r2SCAN run on LaSn₃Si₃ (P3, No. 143) finished: unit cell volume (Z = 11) = 1895 Å³
PET-OMAD-S (machine-learned potential) run on HgInSbSe (R3m, No. 160) finished: unit cell volume (hexagonal axes, 12 atoms) = 382.2 Å³
r2SCAN+U run on CaNi₂O₃(O₂) (Pmmn, No. 59) finished: unit cell volume (Z = 2) = 205.6 Å³
PBEsol run on CdAlAsSe (R3m, No. 160) finished: unit cell volume (hexagonal axes) = 302.1 Å³, number of atoms in the cell = 12
r2SCAN run on copper(II) ferrite (Cm, No. 8) finished: unit cell volume (56 atoms) = 588.6 Å³, volume per atom = 10.51 Å³
r2SCAN run on KGdP₄O₁₂ (C2/c, No. 15) finished: unit cell volume = 954.7 Å³, number of atoms in the cell = 72, volume per atom = 13.26 Å³
PBE run on AlBSb2 (R3m) finished: unit cell volume (hexagonal axes, Z = 3) = 289.6 Å³
r2SCAN run on HfCuAsSe (P3m1, No. 156) finished: unit cell volume = 80.48 Å³, number of formula units Z = 1, volume per atom = 20.12 Å³